First-principles data

r2SCAN meta-GGA predicts that Zr4BS3 (space group Cmmm) has a bare Drude plasma energy of 3.75 eV, an unscreened plasma energy (minimum over polarisation directions) of 2.64 eV, a lowest-energy plasmon of 19.88 eV, a plasmonic quality factor −ε$_{1}$/ε$_{2}$ at 633 nm of 0.13, a fraction of incident sunlight absorbed by an opaque specimen of 47 % and a fraction of daylight transmitted by a 10-nm-thick film of 36 %.

r2SCAN meta-GGA gives Hf2CrIr (space group Fm-3m) an E$_{form}$ of -0.48 eV atom⁻¹.

r2SCAN+rVV10 gives C₅H₈LiNO₄ (space group P2₁2₁2₁) a DOS effective mass m$_{d}$* of the conduction band of 9.5 m_e, an effective conduction band density of states (300 K) of 7.4e+20 cm^-3, a gap to the next-higher conduction band of 0.00 eV, a hole effective mass of 4.9 m_e, a hole DOS effective mass of 5.1 m_e and a valence-band effective DOS at room temperature of 2.9e+20 cm^-3.

r2SCAN meta-GGA predicts that tetragonal La$_{2}$Ni$_{4}$AlSn$_{3}$ intermetallic (space group P-4m2) has a ⟨q$_{Bader}$⟩(La) of 1.52 e, a ⟨q$_{Bader}$⟩(Ni) of -0.84 e, a ⟨q$_{Bader}$⟩(Al) of 1.05 e and a ⟨q$_{Bader}$⟩(Sn) of -0.24 e.

As measured, unstrained ZnO (P63mc) has a thermal conductivity of 54 W/(m K) (single crystal, along c, 300 K). As measured, unstrained ZnO (wurtzite, P63mc) has a thermal conductivity of 60 W/(m K) (300 K) and a thermal conductivity of 60 W/(m K) (in the basal plane). PET-OMAD-S+D3(BJ) (machine-learned potential) gives wurtzite zinc oxide (space group P6$_{3}$mc) (under uniaxial strain of -1% in the [1-100] direction) a lowest zone-center optical phonon frequency (negative if imaginary) of 81.45 cm⁻¹, an average lattice thermal conductivity at room temperature of 33.40 W/mK, a lattice thermal conductivity perpendicular to the c axis at room temperature of 31.33 W/mK, a c-axis phonon thermal conductivity κ$_{ph}$ at room temperature of 37.55 W/mK and an isotropic average of the lattice thermal conductivity tensor at room temperature in the absence of isotopic disorder of 36.65 W/mK.

r2SCAN with HSE06 band edges predicts that the point defect $\mathrm{Bi_{Mg}}$ in monoclinic BiMgVO$_{5}$ (bismuth magnesium vanadium oxide) (space group P2$_{1}$/c) (growth conditions most conducive to defect formation) (remark: further charges may be stable) has a defect formation energy ΔH$_{D}$,q (q = +1, E$_{F}$ = E$_{V}$) of -1.91 eV and a defect formation energy ΔH$_{D}$,q (q = 0, E$_{F}$ = E$_{V}$) of 2.23 eV.

r2SCAN+rVV10 gives BaAg2SiSe2S2 (space group C2) a splitting of the top two valence bands of 1.47 eV.

r2SCAN+SOC gives tetragonal CdHg$_{2}$Zn$_{2}$Se$_{5}$ (cadmium mercury zinc selenide) (space group I-4m2) (+2% (001) biaxial strain) a volume per atom of 26.7 Å^3/atom.